Computed values

* Al2PdIr2MnTi2 (P-4m2), +2.4% biaxial strain in the (001) plane, other dimensions held: DFT-PBEsol near-Fermi-level density of states (DOS, window half-width ≈ 0.2 eV) 0.365 states/eV per atom, average in-plane stress (tensile positive) 10.09 GPa
* CuCo3Ru (11-20) (R3m), 6.3 Å film: DFT-r2SCAN near-Fermi-level density of states (DOS, window half-width ≈ 0.2 eV) 0.787 states/eV per atom, spin polarization near E_F -44.19 %, maximum local spin moment 2.044 μ_B
* MoWTaS6 (Cm), +1% biaxial strain in the (001) plane: r2SCAN+D3(BJ) near-Fermi-level density of states (DOS, window half-width ≈ 0.2 eV) 0.285 states/eV per atom, energy relative to the unstrained structure 1.398 meV/atom, average in-plane stress (tensile positive) 1.375 GPa
* ScGeSb (P4/nmm): DFT-r2SCAN near-Fermi-level density of states (DOS, window half-width ≈ 0.2 eV) 0.593 states/eV per atom, Drude plasma energy ħω_p averaged over directions 5.480 eV, intraband plasma energy for polarisation parallel to the basal plane 6.312 eV, direction-averaged ρλ 11.76 10⁻¹⁶ Ω m², (ρλ)_ab 9.272 10⁻¹⁶ Ω m², c-axis resistivity–mean free path product 25.37 10⁻¹⁶ Ω m²
* Co2Fe7 (P-3m1): DFT (LDA) near-Fermi-level density of states (DOS, window half-width ≈ 0.2 eV) 0.733 states/eV per atom, spin polarization near E_F 9.03 %, maximum local spin moment 2.527 μ_B
* ZnCa2Ba (P4/mmm): vdW-DF-cx near-Fermi-level density of states (DOS, window half-width ≈ 0.2 eV) 1.093 states/eV per atom, mean Fermi velocity ⟨v_F⟩ 2.785 10⁵ m/s
* Sn4AgIr (P4/mmm): DFT-r2SCAN near-Fermi-level density of states (DOS, window half-width ≈ 0.2 eV) 0.361 states/eV per atom, Drude plasma energy ħω_p averaged over directions 5.406 eV, intraband plasma energy for polarisation parallel to the basal plane 5.087 eV, direction-averaged ρλ 14.63 10⁻¹⁶ Ω m², (ρλ)_ab 17.17 10⁻¹⁶ Ω m², c-axis resistivity–mean free path product 11.29 10⁻¹⁶ Ω m²
* Al3Rh4Sc (R-3m): DFT-r2SCAN near-Fermi-level density of states (DOS, window half-width ≈ 0.2 eV) 0.244 states/eV per atom, Voigt–Reuss–Hill shear modulus 100.0 GPa, aggregate Young's modulus Y (VRH) 256.1 GPa, second-order elastic constant C11 328.4 GPa, second-order elastic constant C12 127.1 GPa, second-order elastic constant C13 128.7 GPa
* CuSrGe (100) (I4_1md), 8.6 Å film: SG4 near-Fermi-level density of states (DOS, window half-width ≈ 0.2 eV) 0.565 states/eV per atom
* Zn3Ga2RuLu3 (P-62m): DFT-PBEsol near-Fermi-level density of states (DOS, window half-width ≈ 0.2 eV) 0.849 states/eV per atom, Voigt–Reuss–Hill shear modulus 37.66 GPa, aggregate Young's modulus Y (VRH) 99.51 GPa, second-order elastic constant C11 133.3 GPa, second-order elastic constant C12 60.75 GPa, second-order elastic constant C13 82.65 GPa
* nickel monoaluminide (P6_3/mmc): DFT-HSE06 near-Fermi-level density of states (DOS, window half-width ≈ 0.2 eV) 0.261 states/eV per atom, mean Fermi velocity ⟨v_F⟩ 10.07 10⁵ m/s
* fcc aluminum: HSE12s near-Fermi-level density of states (DOS, window half-width ≈ 0.2 eV) 0.352 states/eV per atom, mean Fermi velocity ⟨v_F⟩ 15.86 10⁵ m/s
* CuY3Mg3Si2 (10-10) (P-62m), 18.5 Å film: SOGGA near-Fermi-level density of states (DOS, window half-width ≈ 0.2 eV) 0.439 states/eV per atom
* CaAuGe (P63/mmc): DFT-PBEsol near-Fermi-level density of states (DOS, window half-width ≈ 0.2 eV) 0.516 states/eV per atom, Drude plasma energy ħω_p averaged over directions 5.237 eV, intraband plasma energy for polarisation parallel to the basal plane 4.472 eV, ħω_p,c 6.503 eV, direction-averaged ρλ 12.42 10⁻¹⁶ Ω m², (ρλ)_ab 16.64 10⁻¹⁶ Ω m²
* ZnYSr (I4/mmm): DFT-PBEsol near-Fermi-level density of states (DOS, window half-width ≈ 0.2 eV) 1.512 states/eV per atom, Voigt–Reuss–Hill shear modulus 12.75 GPa, aggregate Young's modulus Y (VRH) 33.66 GPa, second-order elastic constant C11 46.07 GPa, second-order elastic constant C12 23.77 GPa, second-order elastic constant C13 22.83 GPa
* Rh2Cr, (010)-oriented film, about 14 Å thick ({10-10} on the underlying hexagonal axes): vdW-DF3-opt2 near-Fermi-level density of states (DOS, window half-width ≈ 0.2 eV) 1.341 states/eV per atom